optB86b-vdW predicts that terbium monobromide (R-3m) (remark: 4f moments left out) has a maximum local moment m_max of 0.13 Bohr magnetons, a magnetization of 0.00 T and an energy change from FM to the most stable non-FM ordering of -7 meV per magnetic atom.
DFT-r2SCAN predicts that CaMgCoSnS4 (P21/m) has a maximum local moment m_max of 1.74 Bohr magnetons, a magnetization of 0.00 T and an energy change from FM to the most stable non-FM ordering of -19 meV per magnetic atom.
DFT-r2SCAN gives RbEuS2 (R-3m) (remark: the magnetic order is undecided) a maximum local moment m_max of 6.33 Bohr magnetons, a magnetization of 0.60 T and an energy change from FM to the most stable non-FM ordering of 0.0 meV per magnetic atom.
DFT-r2SCAN predicts that VMnIn2 (P4/mmm) has a maximum local moment m_max of 4.09 Bohr magnetons, a magnetization of 0.00 T, an absolute spin polarisation at the Fermi level of 0.00 % and an energy change from FM to the most stable non-FM ordering of -172 meV per magnetic atom.